Simulation summary

MgAl2O4 spinel [Fd-3m], -2% uniaxial strain along [001] | PBEsol (remark: doubtful) | hole mass (harmonic mean over directions) 3.731 m_e